Computed values

[DFT-r2SCAN] MgSn8 (I4/mmm), fixed MgIn8 cell: softest optical mode frequency at q = 0 (negative if unstable) = -26.31 cm-1